DFT results

r2SCAN with HSE06 band edges gives K replacing Ba in Al4Ba3O9 (P-1, #2) (Wyckoff 2i, at 0.3 0.22 0.46 in direct coordinates) (remark: further charges may be stable) a 300 K emission peak width (FWHM) for capture of a CBM electron by the 0 charge state of 0.67 eV.